formula  symmetry  functional  result
Ca2YRhO6  P21/c  DFT (r2SCAN)  average Ca Bader charge 1.60 e; average Y Bader charge 2.18 e; average Rh Bader charge 1.85 e; average O Bader charge -1.21 e
O₇PuRb₂Ta₂  I4/mmm, No. 139  r2SCAN+U  average Rb Bader charge 0.85 e; average Pu Bader charge 1.93 e; average Ta Bader charge 2.87 e; average O Bader charge -1.34 e
wurtzite-stannite Cu₂HgSe₄Si  -  DFT (r2SCAN)  average Cu Bader charge 0.43 e; average Hg Bader charge 0.44 e; average Si Bader charge 2.09 e; average Se Bader charge -0.85 e
Ca₆OPd₂  P2₁/c, No. 14  DFT (r2SCAN)  average Ca Bader charge 1.24 e; average Pd Bader charge -2.93 e; average O Bader charge -1.59 e